compound & symmetry & theory & result \\
\hline
NiCuIn₄ & P4/mmm, No. 123 & SevenNet-0 (machine-learned potential) & unit cell volume 125.2 Å³; number of atoms in the cell 6; volume per atom 20.86 Å³ \\
Na₂MgHfTe₄ & P2/m, No. 10 & r2SCAN & unit cell volume (8 atoms) 231.3 Å³ \\
SiGeO₄ & Pnc2, No. 30 & PBEsol & unit cell volume 101.6 Å³; number of formula units Z 2 \\
InGaTiAs3 & P3m1 & PBE & unit cell volume (6 atoms) 156.5 Å³ \\